Hole carriers in hexagonal rubidium zinc fluoride [P63/mmc] was studied in r²SCAN + spin-orbit coupling (remark: The holes are so heavy that they may hop rather than move in bands, which the calculation assumes), where its highest power factor over relaxation time (300 K) equals 19 ×10¹⁰ W/(m K² s), its highest power factor over relaxation time (600 K) equals 22 ×10¹⁰ W/(m K² s) and its highest power factor over relaxation time (900 K) equals 22 ×10¹⁰ W/(m K² s). Holes in Mg(H2PO4)2·2H2O [P21/c] was studied in r²SCAN + spin-orbit coupling (remark: The holes are so heavy that they may hop rather than move in bands, which the calculation assumes), where its highest power factor over relaxation time (300 K) equals 5.9 ×10¹⁰ W/(m K² s), its highest power factor over relaxation time (600 K) equals 5.0 ×10¹⁰ W/(m K² s) and its highest power factor over relaxation time (900 K) equals 4.1 ×10¹⁰ W/(m K² s).